Simulation summary

IrRu3Ti4 (space group Pmmm) by r2SCAN meta-GGA -> absorption of a small sphere in water (400 to 700 nm) 6.8 μm²/μm³, absorption of a small sphere in water (700 to 1350 nm) 3.6 μm²/μm³
InPt9Hf2 (space group P4/mmm) by r2SCAN meta-GGA -> absorption of a small sphere in water (400 to 700 nm) 8.4 μm²/μm³, absorption of a small sphere in water (700 to 1350 nm) 2.5 μm²/μm³
SnPd2Y5 (space group I4/mcm) by r2SCAN meta-GGA -> absorption of a small sphere in water (400 to 700 nm) 23 μm²/μm³, absorption of a small sphere in water (700 to 1350 nm) 6.6 μm²/μm³
In3CuPd2 (space group P4/mmm) by r2SCAN meta-GGA -> absorption of a small sphere in water (400 to 700 nm) 22 μm²/μm³, absorption of a small sphere in water (700 to 1350 nm) 3.9 μm²/μm³
CuPdNi2 (space group P4/mmm) by r2SCAN meta-GGA -> absorption of a small sphere in water (400 to 700 nm) 18 μm²/μm³, absorption of a small sphere in water (700 to 1350 nm) 3.8 μm²/μm³
Cu6TiNbS8 (space group P-4m2) by r2SCAN meta-GGA -> absorption of a small sphere in water (400 to 700 nm) 3.7 μm²/μm³, absorption of a small sphere in water (700 to 1350 nm) 1.4 μm²/μm³
Ni3Mg2Si Laves phase by r2SCAN meta-GGA -> absorption of a small sphere in water (400 to 700 nm) 20 μm²/μm³, absorption of a small sphere in water (700 to 1350 nm) 4.1 μm²/μm³
Zn2AgCu (space group P4/mmm) by r2SCAN meta-GGA -> absorption of a small sphere in water (400 to 700 nm) 21 μm²/μm³, absorption of a small sphere in water (700 to 1350 nm) 0.70 μm²/μm³
Y5ON4 (space group Immm) by r2SCAN meta-GGA -> absorption of a small sphere in water (400 to 700 nm) 4.0 μm²/μm³, absorption of a small sphere in water (700 to 1350 nm) 33 μm²/μm³
PtLa2Si3 (space group Fmmm) by r2SCAN meta-GGA -> absorption of a small sphere in water (400 to 700 nm) 13 μm²/μm³, absorption of a small sphere in water (700 to 1350 nm) 5.7 μm²/μm³
Ag3CaBa (space group Cmcm) by r2SCAN meta-GGA -> absorption of a small sphere in water (400 to 700 nm) 41 μm²/μm³, absorption of a small sphere in water (700 to 1350 nm) 6.4 μm²/μm³
IrNiY2 (space group P21/m) by r2SCAN meta-GGA -> absorption of a small sphere in water (400 to 700 nm) 15 μm²/μm³, absorption of a small sphere in water (700 to 1350 nm) 4.0 μm²/μm³